Within r²SCAN, a crystalline Ir3Au gate electrode on amorphous ZrO2 (remark: a learned potential made the glass; this method failed its lab check) is found to have an effective work function of 5.006 eV.
Within r²SCAN, Ca2 Hf1 P4 Ta1 [P2/m, #10] is found to have a shear modulus of 66.7 GPa, a Young's modulus of 163 GPa, a Poisson ratio of 0.22, a density of 5.85 g/cm³, a hydrostatic bulk modulus of 96.5 GPa and a universal anisotropy index of 0.66.